DFT results

PuO₃ (Pm3̄m, #221)
functional: r2SCAN
Fermi-level DOS including spin-orbit effects: 0.58 per eV per atom

Ga₃Ti₁₀Sb₃ (P6̄2m, #189)
functional: r2SCAN
calculated band gap: 0.0 eV

Zn₂V (I4/mmm, #139)
functional: r2SCAN
g(E_F): 0.31 per eV per atom

SrAgSe₂O₆ (C2/c, #15)
functional: r2SCAN
mean-field ordering temperature: 59 K
Curie-Weiss temperature θ_CW: -60 K

ZrSeI (Pmmn, #59)
functional: HSE06
calculated energy gap including spin-orbit interaction: 0.00 eV

GaRu₅Hf₄ (P4/mmm, #123)
functional: r2SCAN
unscreened free-electron (Drude) plasma energy: 4.05 eV
lowest principal unscreened plasma frequency: 3.09 eV
position of the lowest plasmon resonance: 15.91 eV
percentage of solar radiation absorbed by an opaque slab: 49 %
visible light transmittance of a 10 nm film: 22 %
width of the hyperbolic region: 0.00 eV

Sc₆SbO₁₂ (R3̄, #148)
functional: HSE06
calculated bandgap E_g for a single spin orientation: 5.83 eV

Rb2O2H2SeCl4 (Cmc21), electrons
functional: HSE06 + spin-orbit coupling
(S²σ/τ)_max at T = 300 K: 18 ×10¹⁰ W/(m K² s)
(S²σ/τ)_max at T = 600 K: 31 ×10¹⁰ W/(m K² s)
(S²σ/τ)_max at T = 900 K: 31 ×10¹⁰ W/(m K² s)

C₇H₆Br₂N₄Zn (P2₁/c, #14)
functional: r2SCAN+rVV10 shifted to the HSE06 gap
RI (long-wavelength limit): 1.79
ion-clamped dielectric constant: 3.19
index of refraction at 589 nm: 1.83
long-wavelength refractive-index anisotropy: 0.158
Δn at 589 nm: 0.175
Abbe no.: 27

BaNd2Mn2O7 (I4/mmm), neutral Ba vacancy, Ba-rich
functional: r2SCAN+U
energy of formation with atoms fixed at their unrelaxed positions: 6.66 eV
change in the non-4f part of the net moment: -2 Bohr magnetons

yttrium tantalate (010) with a magnesium(0001) overlayer
functional: r2SCAN+rVV10
remark: this method failed its lab check
interfacial cleavage energy: 0.55 J m⁻²
W_adh (upper limit 2 × metal surface energy): 0.55 J m⁻²
contact angle (CA): 100 °

AmFr₂F₈ (I4/mmm, #139)
functional: r2SCAN
volume: 26 Å^3/atom

Hf2V3Pt (R-3m)
functional: r2SCAN
shear modulus: 82.5 GPa
modulus of elasticity: 216 GPa
Poisson ratio (ν): 0.31
density ρ: 12 g cm⁻³
hydrostatic bulk modulus: 187 GPa
universal anisotropy index A^U: 0.12

Ni₆CoTa₂ (C2/m, #12)
functional: r2SCAN
Ta-5d N(E_F) per eV per Ta atom: 0.49
Co-3d N(E_F) per eV per Co atom: 0.93
Ni-3d N(E_F) per eV per Ni atom: 0.62

dittmarite-type KMnPO₄·H₂O
functional: r2SCAN+U
effective mass of holes in the a direction: 5.4 mₑ
hole effective mass along the c axis: 32 mₑ

MgCu₂SiSe₂S₂ (C2, #5)
functional: r2SCAN
stiffness coefficient c46: 0.8 GPa

Ru₂NiBa₃O₉ (P6₃/mmc, #194)
functional: r2SCAN+U
shear modulus: 59.6 GPa
modulus of elasticity: 154 GPa
Poisson ratio (ν): 0.29
density ρ: 6.68 g cm⁻³
hydrostatic bulk modulus: 122 GPa
universal anisotropy index A^U: 0.18

aluminum(100)/dihafnium silicide (001) interface
functional: r2SCAN+rVV10
work of separation (WoS): 3.72 J m⁻²
shortest interfacial contact distance: 2.87 Å
contact potential difference V_CPD: 0.184 eV

C12H18N2O4 (P21)
functional: r2SCAN+rVV10
conduction-band effective mass: 26.00 mₑ

SnAu₄Pd₄ (I4/mmm, #139)
functional: r2SCAN
interband contribution to ε_2 at 3 eV: 12
interband contribution to ε_2 at 5 eV: 5.9

P21/c XeF3(010) on Fm-3m PbSe(100)
functional: r2SCAN+rVV10 with HSE06 band edges
valence band offset ΔE_v (positive if lower in PbSe): -1.77 eV

TiHfSr₂O₆ (Fm3̄m, #225)
functional: r2SCAN shifted to the HSE06 gap
E_onset (direct absorption, α = 10/μm): 4.75 eV
α at 589 nm (direct transitions only): 0.00 per μm
ideal solar cell efficiency for a 0.5 μm thick absorber with direct absorption only: 0.0 %

KScS₂O₈ (P3̄m1, #164)
functional: HSE06
calculated E_g^dir: 6.19 eV
calculated energy gap including spin-orbit interaction: 6.11 eV

IrAgF₆ (C2/m, #12)
functional: HSE06
calculated band gap: 1.4 eV

TiNiO₃ (R3c, #161)
functional: r2SCAN+U
percentage change in lattice constant a for a volume change of 1%: 0.30
relative change in cell parameter c (%) for a relative volume change of 1%: 0.40

SrBiO₄B (C2/m, #12)
functional: r2SCAN shifted to the HSE06 gap
index of refraction at 589 nm approximately perpendicular to the bc-plane: 1.99
n (λ = 589 nm, E at 5° to c): 2.07
index of refraction for b-polarized light (589 nm): 2.09

Cs2RbMnO4 (Imm2), (100) surface, 9.4 Å film
functional: HISS
net magnetization: 0.2 Bohr magnetons per atom

ZnSc2(SeO3)4 (Pc)
functional: r2SCAN
m_h at 3° to [001]: 12 mₑ
hole effective mass along b: 28 mₑ
effective mass of holes at 3° to the bc-plane normal: 45 mₑ

Ni2IrSn4 (R-3m)
functional: r2SCAN
Ir-5d N(E_F) per eV per Ir atom: 0.44
Ni-3d N(E_F) per eV per Ni atom: 0.41
Sn-5s N(E_F) per eV per Sn atom: 0.053
Sn-5p N(E_F) per eV per Sn atom: 0.24

cuprite (Cu₂O), Na-Na pair (Na_{Cu}–Na_{Cu})
functional: r2SCAN
binding energy of the complex (positive if bound) for Na_{Cu}× + Na_{Cu}× → (Na_{Cu}–Na_{Cu})×: 0.30 eV

HgAg₂SiS₄ (Pmn2₁, #31), positive charge carriers (holes)
functional: HSE06 + spin-orbit coupling
absolute Seebeck coefficient S(T = 300 K) at doping level N = 1e+18 cm⁻³: 500 μV/K
absolute Seebeck coefficient S(T = 300 K) at doping level N = 1e+19 cm⁻³: 305 μV/K
absolute Seebeck coefficient S(T = 300 K) at doping level N = 1e+20 cm⁻³: 132 μV/K
absolute Seebeck coefficient S(T = 300 K) at doping level N = 1e+21 cm⁻³: 54 μV/K

Y2ScIr2 (C2/m)
functional: r2SCAN
stiffness coefficient c46: -2.1 GPa